| Formula | Space group | Theory | Energy of formation [eV per atom] |
|---|---|---|---|
| Sn4SO7 | R3, rhombohedral | MACE-MPA-0 (machine-learned potential) | -1.4 |
| Ba2CaCu2CdO6 | P4/mmm, tetragonal | r²SCAN | -1.9 |
| NbSe3 | P21/m | vdW-DF-cx | -0.7 |
| MnRh2Pt3 | C2/c | r²SCAN | -0.3 |